Within r2SCAN, amorphous Ni64Al20P16 (remark: a learned potential made the glass) is found to have a Kubo-Greenwood resistivity at 300 K of 153 μΩ cm.